First-principles data

AlZn₆Ca₁₂ (Im3̄, no. 204) by DFT-r2SCAN → intensity reflection coefficient at 450 nm 57 %, intensity reflection coefficient at 550 nm 66 %, intensity reflection coefficient at 633 nm 74 %, intensity reflection coefficient at 650 nm 74 %
Ti₂CeSrO₆ (I4̄2m, no. 121) by r2SCAN+U → intensity reflection coefficient at 450 nm 13 %, intensity reflection coefficient at 550 nm 11 %, intensity reflection coefficient at 633 nm 9 %, intensity reflection coefficient at 650 nm 8 %
Ga₃ZnHf₂ (Cmmm, no. 65) by DFT-r2SCAN → intensity reflection coefficient at 450 nm 52 %, intensity reflection coefficient at 550 nm 51 %, intensity reflection coefficient at 633 nm 52 %, intensity reflection coefficient at 650 nm 52 %
Sr2MgZn (P4/mmm) by DFT-r2SCAN → intensity reflection coefficient at 450 nm 62 %, intensity reflection coefficient at 550 nm 63 %, intensity reflection coefficient at 633 nm 56 %, intensity reflection coefficient at 650 nm 55 %
Th₃BSe₂ (C2/m, no. 12) by r2SCAN+rVV10 → intensity reflection coefficient at 450 nm 29 %, intensity reflection coefficient at 550 nm 34 %, intensity reflection coefficient at 633 nm 34 %, intensity reflection coefficient at 650 nm 34 %
LaYMg4 (F-43m) by DFT-r2SCAN → intensity reflection coefficient at 450 nm 58 %, intensity reflection coefficient at 550 nm 61 %, intensity reflection coefficient at 633 nm 59 %, intensity reflection coefficient at 650 nm 58 %
AlTaTiC (P6₃mc, no. 186) by DFT-r2SCAN → intensity reflection coefficient at 450 nm 43 %, intensity reflection coefficient at 550 nm 42 %, intensity reflection coefficient at 633 nm 46 %, intensity reflection coefficient at 650 nm 48 %
InZrCu₂ (P6₃/mmc, no. 194) by DFT-r2SCAN → intensity reflection coefficient at 450 nm 47 %, intensity reflection coefficient at 550 nm 53 %, intensity reflection coefficient at 633 nm 55 %, intensity reflection coefficient at 650 nm 54 %
SnZnTi (Cmmm, no. 65) by DFT-r2SCAN → intensity reflection coefficient at 450 nm 49 %, intensity reflection coefficient at 550 nm 51 %, intensity reflection coefficient at 633 nm 52 %, intensity reflection coefficient at 650 nm 52 %
GaPt₂Mg₃Y₃ (P6̄2m, no. 189) by DFT-r2SCAN → intensity reflection coefficient at 450 nm 55 %, intensity reflection coefficient at 550 nm 59 %, intensity reflection coefficient at 633 nm 58 %, intensity reflection coefficient at 650 nm 60 %
InIrLa₂ (P4/mmm, no. 123) by DFT-r2SCAN → intensity reflection coefficient at 450 nm 51 %, intensity reflection coefficient at 550 nm 51 %, intensity reflection coefficient at 633 nm 56 %, intensity reflection coefficient at 650 nm 58 %
Al₈Mg₃Ba₃ (Immm, no. 71) by DFT-r2SCAN → intensity reflection coefficient at 450 nm 63 %, intensity reflection coefficient at 550 nm 59 %, intensity reflection coefficient at 633 nm 60 %, intensity reflection coefficient at 650 nm 59 %